First-principles data

Crystal	Space group	System	Method	Remark	Result
Hf3ZrO8	P-1	-	DFT (r2SCAN)	-	mean electronic permittivity 4.60; mean static permittivity 17.7; mean polar phonon 81 meV; mean phonon 46 meV
tetragonal Rb₂WOCl₅	I4mm	-	PET-OMat-S (machine-learned potential)	-	lowest optical phonon at the zone centre (negative if imaginary) -32.93 cm⁻¹
CuBeGaSe3	Cm	holes	r²SCAN + SOC	The undoped crystal's own electrons and holes change the coefficient by 10 μV/K or more up to 10¹⁸ per cm³ at 900 K, and the second set's often at heavier doping and lower temperature too. Those values hang on the gap, and on giving electrons and holes the same relaxation time. r2SCAN usually makes a gap too narrow. HSE06 gives these bands a gap of 1.78 eV	Seebeck coefficient at 900 K (doping 1e+18 per cm³) 608 μV/K; Seebeck coefficient at 900 K (doping 1e+19 per cm³) 478 μV/K; Seebeck coefficient at 900 K (doping 1e+20 per cm³) 281 μV/K; Seebeck coefficient at 900 K (doping 1e+21 per cm³) 96 μV/K
Ba2Ni2SnSbGe4	Amm2	-	hybrid DFT (HSE06)	-	formation energy -0.46 eV per atom
cubic CsK₂IrH₆	Fm-3m	-	DFT (r2SCAN)	-	computed least direct gap 3.91 eV; computed band gap with spin-orbit coupling 3.55 eV
orthorhombic LaPtCu₂Ga₂	Cmmm	-	DFT (r2SCAN)	-	states at the Fermi level per eV per atom of its element (La 5d) 1.00; states at the Fermi level per eV per atom of its element (La 4f) 0.086; states at the Fermi level per eV per atom of its element (Pt 5d) 0.37; states at the Fermi level per eV per atom of its element (Cu 3d) 0.15; states at the Fermi level per eV per atom of its element (Ga 4s) 0.056; states at the Fermi level per eV per atom of its element (Ga 4p) 0.43
Li2TiGeO5	P4/nmm	-	DFT (r2SCAN)	-	electron mass (in the ab plane) 2.9 m_e; electron mass (along c) 9.0 m_e
LiFe5O8	P4332	-	r²SCAN+U	-	computed least direct gap 2.49 eV
SnGe2TeSe2	Cmc21	-	r²SCAN+rVV10	-	electron mass (along a) 0.31 m_e; electron mass (along b) 0.39 m_e; electron mass (along c) 0.63 m_e
monoclinic Y₂Au₃Si₂	C2/m	-	DFT (r2SCAN)	-	absorption of a small sphere in water (400 to 700 nm) 13 μm²/μm³; absorption of a small sphere in water (700 to 1350 nm) 4.1 μm²/μm³
tetragonal Nb₂PdCu	P4/mmm	-	DFT (r2SCAN)	-	unscreened plasma energy of free electrons 6.48 eV; least unscreened plasma energy over polarisations 5.59 eV; lowest plasmon 14.10 eV; plasmonic quality −ε1/ε2 at 633 nm 0.77; sunlight absorbed by an opaque piece 32 %; daylight through a 10 nm film 27 %
cubic Ta₃CoAl₂C	Fd-3m	-	DFT (r2SCAN)	-	volume 13.7 Å³ per atom
scheelite-type GdAsO₄	-	-	hybrid DFT (HSE06)	-	computed band gap 5.90 eV
2H-SiC	P63mc	+1.2% shear strain between [11-20] and [1-100]	DFT-PBEsol	-	lowest optical phonon at the zone centre (negative if imaginary) 252.4 cm⁻¹
Ag3ZnF8	Cm	-	DFT (r2SCAN)	-	electron effective mass 11.00 electron masses
orthorhombic CaSc₂SiN₄	Cmcm	-	DFT (r2SCAN)	-	formation energy -1.72 eV per atom